1. RbSb2Se4 (space group P-1): r2SCAN with spin–orbit coupling (remark: The undoped crystal's own electrons and holes change the coefficient by 10 μV/K or more up to 10¹⁸ per cm³ at 900 K, and the second set's often at heavier doping and lower temperature too. Those values hang on the gap, and on giving electrons and holes the same relaxation time. r2SCAN usually makes a gap too narrow. HSE06 gives these bands a gap of 1.56 eV) intrinsic S(600 K) along the σ_max axis -326 uV/K, intrinsic S(900 K) along the σ_max axis -211 uV/K, undoped Seebeck coefficient along the second-best conducting direction at 600 K 306 uV/K, undoped Seebeck coefficient along the second-best conducting direction at 900 K 128 uV/K
2. Cd2CaSb2 (space group P-3m1): HSE06 with spin–orbit coupling undoped a-axis Seebeck coefficient at 300 K -325 uV/K, undoped a-axis Seebeck coefficient at 600 K -312 uV/K, undoped a-axis Seebeck coefficient at 900 K -250 uV/K, c-axis Seebeck coefficient αc (undoped, T = 300 K) 364 uV/K, c-axis Seebeck coefficient αc (undoped, T = 600 K) 341 uV/K, c-axis Seebeck coefficient αc (undoped, T = 900 K) 273 uV/K
3. TeS2 (space group C2): HSE06 with spin–orbit coupling intrinsic S(900 K) along the σ_max axis 610 uV/K, undoped Seebeck coefficient along the second-best conducting direction at 900 K -30 uV/K, S (undoped, third-best conducting axis, 900 K) 374 uV/K
4. Bi2Ba5OTe (space group P4/mmm): r2SCAN with spin–orbit coupling (remark: The undoped crystal's own electrons and holes change the coefficient by 10 μV/K or more up to 10¹⁸ per cm³ at 600 K and up to 10¹⁹ at 900 K, and the second set's often at heavier doping and lower temperature too. Those values hang on the gap, and on giving electrons and holes the same relaxation time. r2SCAN usually makes a gap too narrow) undoped a-axis Seebeck coefficient at 300 K 131 uV/K, undoped a-axis Seebeck coefficient at 600 K 86 uV/K, undoped a-axis Seebeck coefficient at 900 K 58 uV/K, c-axis Seebeck coefficient αc (undoped, T = 300 K) -340 uV/K, c-axis Seebeck coefficient αc (undoped, T = 600 K) -281 uV/K
5. ThTe3 (space group P21/m): r2SCAN with spin–orbit coupling (remark: The undoped crystal's own electrons and holes change the coefficient by 10 μV/K or more up to 10¹⁹ per cm³ at 600 K and up to 10²⁰ at 900 K, and the second set's often at heavier doping and lower temperature too. Those values, of which some even have their sign reversed, hang on the gap, and on giving electrons and holes the same relaxation time. r2SCAN usually makes a gap too narrow) S (undoped, third-best conducting axis, 300 K) 601 uV/K, S (undoped, third-best conducting axis, 600 K) 354 uV/K, S (undoped, third-best conducting axis, 900 K) 269 uV/K
6. LuAsSe (space group Pnma): r2SCAN with spin–orbit coupling (remark: The undoped crystal's own electrons and holes change the coefficient by 10 μV/K or more up to 10¹⁹ per cm³ at 300 K, up to 10²⁰ at 600 K and up to 10²⁰ at 900 K, and the second set's often at heavier doping and lower temperature too. Those values, of which some even have their sign reversed, hang on the gap, and on giving electrons and holes the same relaxation time. r2SCAN usually makes a gap too narrow) c-axis Seebeck coefficient αc (undoped, T = 300 K) -19 uV/K, c-axis Seebeck coefficient αc (undoped, T = 600 K) -72 uV/K, c-axis Seebeck coefficient αc (undoped, T = 900 K) -109 uV/K
7. Ca2BaTe3 (space group P-3m1): r2SCAN with spin–orbit coupling undoped a-axis Seebeck coefficient at 900 K -256 uV/K
8. Bi2Se3 (space group C2/m): HSE06 with spin–orbit coupling intrinsic S(300 K) along the σ_max axis -325 uV/K, intrinsic S(600 K) along the σ_max axis -406 uV/K, intrinsic S(900 K) along the σ_max axis -257 uV/K, undoped Seebeck coefficient along the second-best conducting direction at 300 K -722 uV/K, undoped Seebeck coefficient along the second-best conducting direction at 600 K -233 uV/K, undoped Seebeck coefficient along the second-best conducting direction at 900 K -204 uV/K
9. ZnO (space group P3m1): r2SCAN with spin–orbit coupling (remark: The undoped crystal's own electrons and holes change the coefficient by 10 μV/K or more up to 10¹⁸ per cm³ at 900 K, and the second set's often at heavier doping and lower temperature too. Those values hang on the gap, and on giving electrons and holes the same relaxation time. r2SCAN usually makes a gap too narrow. HSE06 gives these bands a gap of 2.44 eV) undoped a-axis Seebeck coefficient at 900 K -498 uV/K, c-axis Seebeck coefficient αc (undoped, T = 900 K) -577 uV/K
10. Hf2Ba3Se7 (space group I4/mmm): HSE06 with spin–orbit coupling undoped a-axis Seebeck coefficient at 600 K -697 uV/K, undoped a-axis Seebeck coefficient at 900 K -483 uV/K, c-axis Seebeck coefficient αc (undoped, T = 600 K) 995 uV/K, c-axis Seebeck coefficient αc (undoped, T = 900 K) 746 uV/K
11. ordered Hg0.5Cd0.5Te (space group P3m1): HSE06 with spin–orbit coupling S_undoped(300 K) -475 uV/K, S_undoped(600 K) -247 uV/K, S_undoped(900 K) -171 uV/K
12. WYB4 (space group Pbam): HSE06 with spin–orbit coupling c-axis Seebeck coefficient αc (undoped, T = 300 K) 336 uV/K, c-axis Seebeck coefficient αc (undoped, T = 600 K) 169 uV/K, c-axis Seebeck coefficient αc (undoped, T = 900 K) 94 uV/K
13. Hg3SeS2 (space group Cmc21): r2SCAN with spin–orbit coupling (remark: The undoped crystal's own electrons and holes change the coefficient by 10 μV/K or more up to 10¹⁹ per cm³ at 300 K, up to 10²⁰ at 600 K and up to 10²⁰ at 900 K, and the second set's often at heavier doping and lower temperature too. Those values, of which some even have their sign reversed, hang on the gap, and on giving electrons and holes the same relaxation time. r2SCAN can close a real gap. HSE06 gives these bands a gap of 0.23 eV) c-axis Seebeck coefficient αc (undoped, T = 300 K) -69 uV/K, c-axis Seebeck coefficient αc (undoped, T = 600 K) -68 uV/K, c-axis Seebeck coefficient αc (undoped, T = 900 K) -66 uV/K
14. ordered Cd0.25Zn0.75Se (space group Amm2): r2SCAN with spin–orbit coupling undoped a-axis Seebeck coefficient at 900 K -514 uV/K, intrinsic b-axis thermopower at 900 K -632 uV/K, c-axis Seebeck coefficient αc (undoped, T = 900 K) -586 uV/K
15. SnCdAg2SeS3 (space group Cm): r2SCAN with spin–orbit coupling (remark: The undoped crystal's own electrons and holes change the coefficient by 10 μV/K or more up to 10¹⁸ per cm³ at 600 K and up to 10¹⁹ at 900 K, and the second set's often at heavier doping and lower temperature too. Those values, of which some even have their sign reversed, hang on the gap, and on giving electrons and holes the same relaxation time. r2SCAN usually makes a gap too narrow. HSE06 gives these bands a gap of 1.14 eV) S_undoped(300 K) -594 uV/K, S_undoped(600 K) -307 uV/K, S_undoped(900 K) -204 uV/K
16. ZnSiAsP (space group Cc): r2SCAN with spin–orbit coupling S_undoped(900 K) -98 uV/K
17. AgCd2GaS4 (space group I-42m): r2SCAN with spin–orbit coupling undoped a-axis Seebeck coefficient at 900 K -649 uV/K, c-axis Seebeck coefficient αc (undoped, T = 900 K) -689 uV/K
18. BaTaSe3 (space group P63/mmc): r2SCAN with spin–orbit coupling (remark: The undoped crystal's own electrons and holes change the coefficient by 10 μV/K or more up to 10²¹ per cm³ at 300 K, up to 10²¹ at 600 K and up to 10²¹ at 900 K, and the second set's often at heavier doping and lower temperature too. Those values, of which some even have their sign reversed, hang on the overlap, and on giving electrons and holes the same relaxation time. r2SCAN can close a real gap) undoped a-axis Seebeck coefficient at 300 K -27 uV/K, undoped a-axis Seebeck coefficient at 600 K -50 uV/K, undoped a-axis Seebeck coefficient at 900 K -67 uV/K, c-axis Seebeck coefficient αc (undoped, T = 300 K) 15 uV/K, c-axis Seebeck coefficient αc (undoped, T = 600 K) 28 uV/K, c-axis Seebeck coefficient αc (undoped, T = 900 K) 33 uV/K
19. Sr2CaAs2 (space group Ibam): r2SCAN with spin–orbit coupling S_undoped(900 K) 38 uV/K
20. Ag2CdSiTe4 (space group I-42m): r2SCAN with spin–orbit coupling (remark: The undoped crystal's own electrons and holes change the coefficient by 10 μV/K or more up to 10¹⁸ per cm³ at 600 K and up to 10¹⁹ at 900 K, and the second set's often at heavier doping and lower temperature too. Those values, of which some even have their sign reversed, hang on the gap, and on giving electrons and holes the same relaxation time. r2SCAN usually makes a gap too narrow. HSE06 gives these bands a gap of 0.90 eV) S_undoped(300 K) -561 uV/K, S_undoped(600 K) -304 uV/K, S_undoped(900 K) -208 uV/K
21. SnGe3S4 (space group Pm): HSE06 with spin–orbit coupling S_undoped(900 K) -260 uV/K
22. AlPt2Zr2Sb (space group I-42d): r2SCAN with spin–orbit coupling (remark: The undoped crystal's own electrons and holes change the coefficient by 10 μV/K or more up to 10¹⁸ per cm³ at 900 K, and the second set's often at heavier doping and lower temperature too. Those values hang on the gap, and on giving electrons and holes the same relaxation time. HSE06 gives these bands a gap of 1.33 eV) S_undoped(600 K) -285 uV/K, S_undoped(900 K) -284 uV/K
23. Sn2Li7 (space group Cmmm): HSE06 with spin–orbit coupling undoped a-axis Seebeck coefficient at 300 K -19 uV/K, undoped a-axis Seebeck coefficient at 600 K -33 uV/K, undoped a-axis Seebeck coefficient at 900 K -39 uV/K, intrinsic b-axis thermopower at 300 K -20 uV/K, intrinsic b-axis thermopower at 600 K -27 uV/K, intrinsic b-axis thermopower at 900 K -26 uV/K
24. ordered W0.5Mo0.5S2 (space group P-3m1): HSE06 with spin–orbit coupling S_undoped(900 K) -86 uV/K
25. SrMg2Bi2 (space group P-3m1): HSE06 with spin–orbit coupling S_undoped(300 K) -603 uV/K, S_undoped(600 K) -204 uV/K, S_undoped(900 K) -120 uV/K
26. chalcopyrite In0.5Al0.5As (space group I-42d): HSE06 with spin–orbit coupling S_undoped(900 K) -591 uV/K
27. Ba4BiPO (space group I4mm): HSE06 with spin–orbit coupling S_undoped(600 K) -41 uV/K, S_undoped(900 K) -46 uV/K
28. ordered Mg0.2Cd0.8O (space group I4/m): r2SCAN with spin–orbit coupling (remark: The undoped crystal's own electrons and holes change the coefficient by 10 μV/K or more up to 10¹⁹ per cm³ at 600 K and up to 10²⁰ at 900 K, and the second set's often at heavier doping and lower temperature too. Those values, of which some even have their sign reversed, hang on the gap, and on giving electrons and holes the same relaxation time. r2SCAN usually makes a gap too narrow. HSE06 gives these bands a gap of 1.33 eV) S_undoped(600 K) -287 uV/K, S_undoped(900 K) -184 uV/K
29. AlPd2Zr2Sb (space group I-42d): HSE06 with spin–orbit coupling S_undoped(600 K) -374 uV/K, S_undoped(900 K) -286 uV/K
30. Al2Ca3As4 (space group C2/c): r2SCAN with spin–orbit coupling intrinsic S(900 K) along the σ_max axis 450 uV/K, undoped Seebeck coefficient along the second-best conducting direction at 900 K 187 uV/K, S (undoped, third-best conducting axis, 900 K) 15 uV/K
31. CaMgTe2 (space group R-3m): r2SCAN with spin–orbit coupling undoped a-axis Seebeck coefficient at 900 K -237 uV/K, c-axis Seebeck coefficient αc (undoped, T = 900 K) -449 uV/K
32. AgAsO3 (space group R-3): r2SCAN with spin–orbit coupling (remark: The undoped crystal's own electrons and holes change the coefficient by 10 μV/K or more up to 10¹⁹ per cm³ at 900 K, and the second set's often at heavier doping and lower temperature too. Those values hang on the gap, and on giving electrons and holes the same relaxation time. r2SCAN usually makes a gap too narrow. HSE06 gives these bands a gap of 2.17 eV) S_undoped(600 K) -580 uV/K, S_undoped(900 K) -398 uV/K